Calculated properties

formula, symmetry, functional, result
Ba2Au3Zn2, Cmcm, DFT-r2SCAN, Ba 5d partial density of states at the Fermi level per eV per Ba atom 0.75; Au 5d partial density of states at the Fermi level per eV per Au atom 0.045; Zn 3d partial density of states at the Fermi level per eV per Zn atom 0.005
La₂Pd₃PtAs₄, #115, DFT-r2SCAN, La 5d partial density of states at the Fermi level per eV per La atom 0.32; La 4f partial density of states at the Fermi level per eV per La atom 0.085; Pd 4d partial density of states at the Fermi level per eV per Pd atom 0.22; Pt 5d partial density of states at the Fermi level per eV per Pt atom 0.33; As 4s partial density of states at the Fermi level per eV per As atom 0.025; As 4p partial density of states at the Fermi level per eV per As atom 0.29
MgAu₄, #74, DFT-r2SCAN, Au 5d partial density of states at the Fermi level per eV per Au atom 0.074
Ba₂ErCu₄O₈, #65, DFT-r2SCAN, Ba 5d partial density of states at the Fermi level per eV per Ba atom 0.012; Er 5d partial density of states at the Fermi level per eV per Er atom 0.005; Cu 3d partial density of states at the Fermi level per eV per Cu atom 0.25; O 2p partial density of states at the Fermi level per eV per O atom 0.13
Y₂PdAg, #123, DFT-r2SCAN, Y 4d partial density of states at the Fermi level per eV per Y atom 0.86; Pd 4d partial density of states at the Fermi level per eV per Pd atom 0.21; Ag 4d partial density of states at the Fermi level per eV per Ag atom 0.076
RuPt₈, #139, DFT-r2SCAN, Ru 4d partial density of states at the Fermi level per eV per Ru atom 0.91; Pt 5d partial density of states at the Fermi level per eV per Pt atom 0.86
HfZr3Mo8, R3m, DFT-r2SCAN, Hf 5d partial density of states at the Fermi level per eV per Hf atom 0.44; Zr 4d partial density of states at the Fermi level per eV per Zr atom 0.46; Mo 4d partial density of states at the Fermi level per eV per Mo atom 0.43
BaMgPdSn₂, #129, DFT-r2SCAN, Ba 5d partial density of states at the Fermi level per eV per Ba atom 0.37; Pd 4d partial density of states at the Fermi level per eV per Pd atom 0.27; Sn 5s partial density of states at the Fermi level per eV per Sn atom 0.062; Sn 5p partial density of states at the Fermi level per eV per Sn atom 0.59
YMg₁₁Pd, #12, DFT-r2SCAN, Y 4d partial density of states at the Fermi level per eV per Y atom 1.92; Pd 4d partial density of states at the Fermi level per eV per Pd atom 0.15
Ag5Au, P-62m, DFT-r2SCAN, Ag 4d partial density of states at the Fermi level per eV per Ag atom 0.040; Au 5d partial density of states at the Fermi level per eV per Au atom 0.067
Li₃Mg₄Cu, #123, DFT-r2SCAN, Cu 3d partial density of states at the Fermi level per eV per Cu atom 0.050
CoGe4, P3121, DFT-r2SCAN, Co 3d partial density of states at the Fermi level per eV per Co atom 0.36; Ge 4s partial density of states at the Fermi level per eV per Ge atom 0.050; Ge 4p partial density of states at the Fermi level per eV per Ge atom 0.12
LiLaPu₂N₄, #63, DFT-r2SCAN, La 5d partial density of states at the Fermi level per eV per La atom 0.021; La 4f partial density of states at the Fermi level per eV per La atom 0.004; Pu 6d partial density of states at the Fermi level per eV per Pu atom 0.013; Pu 5f partial density of states at the Fermi level per eV per Pu atom 0.11; N 2p partial density of states at the Fermi level per eV per N atom 0.006
Rb₂AuCdO, #11, r²SCAN+rVV10, Au 5d partial density of states at the Fermi level per eV per Au atom 0.023; Cd 4d partial density of states at the Fermi level per eV per Cd atom 0.008; O 2p partial density of states at the Fermi level per eV per O atom 0.11
Ru₃Rh, #194, DFT-r2SCAN, Ru 4d partial density of states at the Fermi level per eV per Ru atom 0.90; Rh 4d partial density of states at the Fermi level per eV per Rh atom 0.55
TiNiRhSn, #216, DFT-r2SCAN, Ti 3d partial density of states at the Fermi level per eV per Ti atom 1.25; Ni 3d partial density of states at the Fermi level per eV per Ni atom 1.12; Rh 4d partial density of states at the Fermi level per eV per Rh atom 0.54; Sn 5s partial density of states at the Fermi level per eV per Sn atom 0.030; Sn 5p partial density of states at the Fermi level per eV per Sn atom 0.36
Cs₂PaNpS₄, #10, r²SCAN+rVV10, Pa 6d partial density of states at the Fermi level per eV per Pa atom 0.38; Pa 5f partial density of states at the Fermi level per eV per Pa atom 1.38; Np 6d partial density of states at the Fermi level per eV per Np atom 0.53; Np 5f partial density of states at the Fermi level per eV per Np atom 0.27; S 3p partial density of states at the Fermi level per eV per S atom 0.034
La₂Fe₃CoSi₄, #115, DFT-r2SCAN, La 5d partial density of states at the Fermi level per eV per La atom 0.48; La 4f partial density of states at the Fermi level per eV per La atom 0.056; Fe 3d partial density of states at the Fermi level per eV per Fe atom 0.75; Co 3d partial density of states at the Fermi level per eV per Co atom 0.59; Si 3p partial density of states at the Fermi level per eV per Si atom 0.15
YZrZn₁₇, #160, DFT-r2SCAN, Y 4d partial density of states at the Fermi level per eV per Y atom 0.59; Zr 4d partial density of states at the Fermi level per eV per Zr atom 0.74; Zn 3d partial density of states at the Fermi level per eV per Zn atom 0.005
Ca₂Au₅Ga₃, #115, DFT-r2SCAN, Ca 3d partial density of states at the Fermi level per eV per Ca atom 0.35; Au 5d partial density of states at the Fermi level per eV per Au atom 0.076; Ga 4s partial density of states at the Fermi level per eV per Ga atom 0.059; Ga 4p partial density of states at the Fermi level per eV per Ga atom 0.29
LaCo₉Ga₄, #140, DFT-r2SCAN, La 5d partial density of states at the Fermi level per eV per La atom 0.51; La 4f partial density of states at the Fermi level per eV per La atom 0.066; Co 3d partial density of states at the Fermi level per eV per Co atom 0.98; Ga 4s partial density of states at the Fermi level per eV per Ga atom 0.038; Ga 4p partial density of states at the Fermi level per eV per Ga atom 0.36
layered perovskite distrontium iridium tetroxide, -, DFT-r2SCAN, Sr 4d partial density of states at the Fermi level per eV per Sr atom 0.039; Ir 5d partial density of states at the Fermi level per eV per Ir atom 1.43; O 2p partial density of states at the Fermi level per eV per O atom 0.19
Na₃CuAs₃, #12, DFT-r2SCAN, Cu 3d partial density of states at the Fermi level per eV per Cu atom 0.20; As 4s partial density of states at the Fermi level per eV per As atom 0.015; As 4p partial density of states at the Fermi level per eV per As atom 0.45
Y₄IrSe₃, #65, DFT-r2SCAN, Y 4d partial density of states at the Fermi level per eV per Y atom 0.56; Ir 5d partial density of states at the Fermi level per eV per Ir atom 0.14; Se 4p partial density of states at the Fermi level per eV per Se atom 0.068